Calculated properties

Compound; Symmetry; System; Theory; Calculated bandgap energy [eV]; measured
NaCl-type cadmium selenide; -; -; vdW-DF-C09; 0.00; CdSe (P63mc): band gap 1.74 eV (300 K)
GeC; R-3m; +1.2% biaxial strain in the (0001) plane; PBE+D3(BJ); 0.60; -